Calculations on a neutral C vacancy in Mo2C (space group Pbcn) (C-rich) with r²SCAN yield a unrelaxed formation energy of 1.15 eV and a change of net moment of 0.0 μB.
Calculations on a neutral Al monovacancy in Al₂Te₅ (space group C2/m) (Al-rich) with r2SCAN+rVV10 yield a unrelaxed formation energy of 3.32 eV and a change of net moment of 1 μB.
With r²SCAN, we obtain for a neutral Ru monovacancy in six-layer hexagonal barium ruthenate (site 4f at 1/3 2/3 0.66, Ru-rich) a unrelaxed formation energy of 4.65 eV and a change of net moment of 2 μB.
Calculations on a neutral O monovacancy in Dy₂CuB₈O₁₆ (space group P2₁/c) (site 4e at 0.23 0.09 0.35, O-rich) with r²SCAN yield a unrelaxed formation energy of 7.07 eV.
Calculations on a neutral Cl monovacancy in Sm₃Si₂O₆Cl₅ (space group C2/m) (site 8j at 0.11 0.21 0.42, Cl-rich) with r²SCAN yield a unrelaxed formation energy of 4.79 eV and a change of net moment without 4f moments of 1 μB.
Calculations on a neutral Ta monovacancy in weberite-type La₃TaO₇ (Ta-rich) with r²SCAN yield a unrelaxed formation energy of 19.73 eV and a change of net moment of 3 μB.
With r²SCAN, we obtain for a neutral Co monovacancy in CoAlSi (space group P2₁/m) (Co-rich) a unrelaxed formation energy of 1.74 eV and a change of net moment of 0.0 μB.
Calculations on a neutral Al monovacancy in LaAlSn (space group I4₁md) (Al-rich) with r²SCAN yield a unrelaxed formation energy of 0.35 eV.
With r2SCAN+rVV10, we obtain for a neutral Se vacancy in trigonal Se (space group P3121) (Se-rich) a unrelaxed formation energy of 1.65 eV and a change of net moment of 0.0 μB.
With r²SCAN, we obtain for a neutral O monovacancy in H-type lanthanum disilicate (space group P-1) (site 2i at 0.3 0.9 0.98, O-rich) a unrelaxed formation energy of 6.62 eV and a change of net moment of 0.0 μB.
With r²SCAN, we obtain for a neutral P vacancy in Zr2NiP (space group P21/m) (P-rich) a unrelaxed formation energy of 4.95 eV and a change of net moment of 0.0 μB.
Calculations on a neutral C monovacancy in MAX-phase V₂GeC (C-rich) with r²SCAN yield a unrelaxed formation energy of 2.16 eV and a change of net moment of 0.0 μB.